First-principles data

r2SCAN run on orthorhombic CdP2O6 in P212121, no. 19 finished: occupation n_4d per Cd atom = 10, occupied Cd 4d band centre relative to the VBM = -5.53 eV, occupation n_3p per P atom = 1.1, occupied P 3p band centre relative to the VBM = -5.67 eV, occupation n_2p per O atom = 5.1, occupied O 2p band centre relative to the VBM = -2.83 eV
PBEsol run on tetragonal GdMnTiSn2 in I-4m2, no. 119 (remark: not the ground state; doubtful) finished: density = 7.789 g/cm^3, average nearest-neighbor distance = 2.795 Å, unit-cell edge length a = 4.121 Å, lattice parameter c = 12.49 Å, average distance from the Gd site to its 16 nearest neighbors = 3.487 Å
r2SCAN run on cubic NiPtCuGa in F-43m, no. 216 finished: Ni spin moment magnitude (with SOC) = 0.25 μB, net spin moment with SOC = 0.28 μB per formula unit
r2SCAN shifted to the HSE06 gap run on monoclinic Ag3PtF7 in Cm, no. 8 finished: long-wavelength limit of the optical refractive index n∞ = 1.87, ε∞ = 3.48, 589 nm refractive index = 1.94, optical birefringence (λ → ∞) = 0.051, birefringence at 589 nm = 0.076, Abbe coefficient = 13
r2SCAN+rVV10 run on orthorhombic Ba2YInSe5 in Cmc21, no. 36 finished: largest phonon frequency in the Brillouin zone = 251 cm-1, mean vibrational frequency = 121 cm-1, Debye temperature from the mean phonon frequency = 231 K, maximum phonon gap width Δω_max = 11 cm-1, zero-point energy correction = 22.4 meV/atom, mass-specific isochoric heat capacity at 298 K = 0.249 J/g·K
r2SCAN+rVV10 with HSE06 band edges run on B1 SrTe, Te(i) finished: (+1/0) donor level above the valence band = 0.32 eV, donor ionization energy (+1/0) = 2.12 eV
GFN1-xTB (tight binding) run on AlB4N5 in Imm2, +1% biaxial strain in the (001) plane finished: cell volume per atom = 7.0 Å^3/atom
r2SCAN+rVV10 run on hexagonal TaTe2 in P-6m2, no. 187 finished: N(EF) with SOC = 0.58 per eV per atom
r2SCAN run on tetragonal Sc2Cu2Ga in P4/mbm, no. 127 finished: R at λ = 450 nm = 51 %, R at λ = 550 nm = 49 %, R at λ = 633 nm = 55 %, R at λ = 650 nm = 56 %
r2SCAN with HSE06 band edges run on Rh on Ge(110) finished: Schottky barrier to the conduction band = 0.702 eV, Schottky barrier to the valence band = -0.0493 eV [measured: Rh on Ge: Schottky barrier for electrons = 0.4 eV (300 K, n-type; average where reported values spread)]
HSE06 run on Mg2Pd8Si in Immm finished: theoretical band gap = 0.00 eV
PBEsol run on Zn2TiO4 in P4322, Ga substituting for Ti, 1 in 4 finished: substitutional energy = 5.20 eV
SCAN+rVV10 run on cubic NaCaCdBi in F-43m, no. 216 finished: ΔHf = -0.53 eV per atom
r2SCAN+rVV10 run on Fm-3m Ir(111) on P4/mmm MnIr(101) finished: separation work = 5.44 J/m², minimum distance across the interface d_min = 2.68 Å, Φ(Ir) − Φ(MnIr) = 0.660 eV
r2SCAN+rVV10 run on monoclinic RbGeH2 in C2, no. 5 finished: ΔE_hull = 23 meV/atom, cohesive energy = 2.58 eV per atom, density = 2.80 g/cm^3
BLYP run on Th3P4-type La3Se4 finished: unit-cell edge length a = 9.310 Å [measured: a = 9.048 Å (Th3P4 type)]
LDA run on Cd2OSe in I-42d (remark: doubtful: it includes the strain energy of another functional's geometry) finished: ΔHf = -0.83 eV per atom
the RPA on the bulk modulus (on r2SCAN's orbitals) run on monoclinic LaBiO4 in C2/c, no. 15 finished: B0 (RPA) = 124 GPa
r2SCAN+rVV10 shifted to the HSE06 gap run on monoclinic C14H14N8S4 in P21/c, no. 14 finished: direct absorption onset at α = 1 μm⁻¹ = 2.96 eV, theoretical blueshift of the absorption onset from the bandgap = 0.01 eV, direct absorption onset at α = 10 μm⁻¹ = 4.05 eV, α_direct at λ = 589 nm = 0.00 per μm, photovoltaic efficiency limit of a 0.5 μm film from direct optical transitions = 2.5 %
r2SCAN run on tetragonal BaNb4O6 in P4/mmm, no. 123, (001) facet finished: surface energy = 1.13 J/m²
HSE06 run on orthorhombic In5AlAs4Sb2 in Pmm2, no. 25, under +5.4% shear between [010] and [100] finished: theoretical band gap = 0.18 eV
r2SCAN+rVV10 run on trigonal NaLiNbCl6 in P-31c, no. 163 finished: effective density of states in the valence band at room temperature = 1.1e+20 cm^-3, energy separation to the next valence band of the same spin = 0.00 eV, E_VBM − E_VBM(opposite spin) = 2.49 eV
r2SCAN+rVV10 run on I41md NbAs(001)/Pm-3m MgAg(100) interface finished: minimum distance across the interface d_min = 2.68 Å
r2SCAN run on Sr2ScAlS5 in Cmc21, Sr 3d core level, reference: strontium, in space group 225 finished: BE relative to the VBM = 132.30 eV, core-level shift = -1.90 eV, initial-state component of the XPS chemical shift = -3.16 eV, final-state contribution to the CLS = 1.27 eV
r2SCAN+U run on monoclinic Ag2VO(P2O7) in P21/c, no. 14, (011) facet, Ag (out of Ag2O) termination above half a layer of O, half a layer of O, AgO (out of Ag2O) and O finished: surface energy = 0.59 J/m²
r2SCAN+DMFT at 600 K with a fixed double counting, paramagnetic run on tetragonal ErNbSi in I4/mmm, no. 139, double counting: fixed, bands: r2scan, kelvin: 600 (remark: 4f levels left out; 4f moments left out) finished: DMFT bandgap Eg in the PM phase = 0.0 eV, m*/m_DFT from DMFT = 1.03, electronic specific heat coefficient γ per formula unit from dynamical mean-field theory = 9.1 mJ/(mol K²), largest long-lived local moment along one axis in paramagnetic DMFT = 0.13 μB, largest DMFT instantaneous local moment m_inst along the spin quantisation axis = 1.71 μB
r2SCAN run on tetragonal Bi2Cu2O2TeSe in P4mm, no. 99 finished: electron mass m* in the basal (ab) plane = 0.19 mₑ, c-axis electron effective mass = 3.2 mₑ
vdW-DF-cx run on Heusler LiPd2Ge in Fm-3m finished: cell volume per atom = 13.5 Å^3/atom
r2SCAN+rVV10 run on orthorhombic CsSm2Ag3Te5 in Cmcm, no. 63 finished: mass-specific isochoric heat capacity at 298 K = 0.193 J/g·K
r2SCAN run on hexagonal La5Sn3Br in P63/mcm, no. 193 finished: N(EF) with SOC = 0.43 per eV per atom
HSE06 run on Sr2Fe2OSe2F2 in I4/mmm, at 8 GPa finished: net spin moment = 0.89 Bohr magnetons per atom
r2SCAN+U run on BiFeF6 in R-3 finished: average spin moment per Fe atom including induced moments = 5 μB